crystal  space group  theory  total spin moment [μB per formula unit]
cubic GdIr  Fm-3m, No. 225  DFT-r2SCAN  7.0